First-principles data

| Crystal | Space group | Functional | Remark | Result |
|---|---|---|---|---|
| orthorhombic F$_{3}$IO | P2$_{1}$2$_{1}$2$_{1}$ | r2SCAN+rVV10 | - | volume of the unit cell 296.2 Å³; number of atoms in the cell 20; volume per atom 14.81 Å³ |
| W2Mo3 | I4/mmm | PBEsol | - | volume of the unit cell (10 atoms) 154.6 Å³ |
| orthorhombic AlAs$_{4}$GaIn$_{2}$ | Pmm2 | r2SCAN+D3(BJ) | - | volume of the unit cell 201.2 Å³; number of atoms in the cell 8 |
| hexagonal CrN$_{2}$Zr | P$\bar{6}$m2 | PBE | - | volume of the unit cell (Z = 1) 41.02 Å³ |
| monoclinic AlInS$_{2}$ | C2/c | r2SCAN | - | volume of the unit cell 1628 Å³; number of atoms in the cell 64 |
| triclinic NbSi$_{8}$Ta$_{6}$Zr$_{3}$ | P1 | PBEsol | - | volume of the unit cell (Z = 1) 289.0 Å³ |
| tetragonal Al$_{3}$AuRu$_{2}$ | P4/mmm | r2SCAN | - | volume of the unit cell 84.18 Å³; number of formula units Z 1 |
| rhombohedral Au$_{3}$InMg$_{4}$ | R$\bar{3}$m | PBEsol | - | volume of the unit cell (hexagonal axes, Z = 3) 439.7 Å³ |
| hexagonal Al$_{3}$C$_{3}$Ti | P6$_{3}$/mmc | PBE | - | volume of the unit cell (Z = 2) 155.0 Å³ |
| trigonal N$_{2}$Sc$_{3}$ | P$\bar{3}$m1 | rev-vdW-DF2 | - | volume of the unit cell 69.90 Å³; number of formula units Z 1 |
| tetragonal FNS | P$\bar{4}$2$_{1}$c | PET-MAD-S 1.6+D3(BJ) (machine-learned potential) | - | volume of the unit cell 338.5 Å³; number of atoms in the cell 24 |
| Ba3Mg2Cu2As4 | P-3m1 | HSE06 | - | volume of the unit cell (11 atoms) 285.8 Å³ |
| Mg2TiSiO6 | R3 | MACE-MPA-0 (machine-learned potential) | - | volume of the unit cell (hexagonal axes) 293.8 Å³; number of formula units Z 3 |
| trigonal HfN$_{3}$VZr | P3m1 | PBEsol | not the ground state; doubtful | volume of the unit cell 63.40 Å³; number of atoms in the cell 6; volume per atom 10.57 Å³ |
| tetragonal AgCs$_{5}$I$_{4}$ | P4/m | r2SCAN+rVV10 | - | volume of the unit cell 461.2 Å³; number of formula units Z 1 |
| monoclinic C$_{2}$TaZr$_{2}$ | C2/c | r2SCAN | - | volume of the unit cell 295.6 Å³; number of formula units Z 4 |